Simulation summary

[hybrid DFT (HSE06)] Cs2MoS4 in Pnma: calculated energy gap = 2.55 eV
[hybrid DFT (HSE06)] Na3Zn2PtO6 in C2/m: calculated spin-resolved band gap (one channel) = 4.26 eV
[MACE-MPA-0+D3(BJ) (machine-learned potential)] CaPbSO6 in P312: frequency of the lowest Γ-point optical mode (negative values denote imaginary frequencies) = 90.14 1/cm
[r²SCAN+rVV10] KCl (110) (Fm-3m) on a ZrO2 (100) (P4_2/nmc) substrate: work of separation per unit area = 0.813 J m⁻², shortest interfacial contact distance = 2.54 Å, interface dipole = -0.752 eV
[DFT-PBEsol] Ti3NbCo8Al4 intermetallic in Pm-3m: modulus of rigidity = 104 GPa, E-modulus = 267 GPa
[HSE06 + SOC] AgScHfS4 (silver scandium hafnium sulfide) in Imma, holes: Seebeck coefficient at 900 K and a carrier concentration of 1e+18 cm⁻³ = 682 uV/K, Seebeck coefficient at 900 K and a carrier concentration of 1e+19 cm⁻³ = 484 uV/K, Seebeck coefficient at 900 K and a carrier concentration of 1e+20 cm⁻³ = 295 uV/K, Seebeck coefficient at 900 K and a carrier concentration of 1e+21 cm⁻³ = 132 uV/K
[DFT (r2SCAN)] La3Y intermetallic in Cmmm: imaginary dielectric function ε_2 (interband only) at 3 eV = 8.2, imaginary dielectric function ε_2 (interband only) at 5 eV = 2.9
[DFT (r2SCAN)] Mn2CoSi (manganese cobalt silicide) in I-4m2: modulus of rigidity = 88 GPa, E-modulus = 221 GPa
[DFT (r2SCAN)] Y2BeAlBO7 in P2_1: calculated direct gap E_g^dir = 5.79 eV
[DFT-PBEsol] YAuCuIn intermetallic in F-43m, (110) face, 7.1 Å thick film: E_surf = 1.22 J m⁻²
[DFT (r2SCAN)] Ag2AlBSe4 in I-4, at 300 K: κ_L = 0.74 W/mK, lattice thermal conductivity without isotope scattering = 0.75 W/mK, lattice thermal conductivity at a crystallite size of 100 nm = 0.67 W/mK, phononic thermal diffusivity = 0.44 mm²/s, C_V per unit volume = 1.70 MJ/(m³ K), heat-capacity-weighted relative anharmonic linewidth (% of phonon frequency) = 4.7
[r²SCAN+U+rVV10] Li3VO4 (lithium orthovanadate) in Pmn2_1: modulus of rigidity = 36 GPa, E-modulus = 93 GPa